DFT results

## orthorhombic PtSrSb$_{2}$ [Cmcm, No. 63]
r²SCAN+rVV10 results
abs. cross section per particle volume (small sphere in water, 400–700 nm): 19 μm²/μm³
abs. cross section per particle volume (small sphere in water, 700–1350 nm): 7.6 μm²/μm³

## tetragonal GaAuBaGe$_{2}$ [I-4m2, No. 119]
r²SCAN results
abs. cross section per particle volume (small sphere in water, 400–700 nm): 14 μm²/μm³
abs. cross section per particle volume (small sphere in water, 700–1350 nm): 5.7 μm²/μm³